{"compound": "monoclinic ordered Ba1.5Sr0.5MgSi2O7", "space_group": "Cm, No. 8", "system": "electron carriers", "method": "r2SCAN + SOC", "Seebeck coefficient at 300 K (doping 1e+18 per cm³) [μV/K]": -398, "Seebeck coefficient at 300 K (doping 1e+19 per cm³) [μV/K]": -207, "Seebeck coefficient at 300 K (doping 1e+20 per cm³) [μV/K]": -65}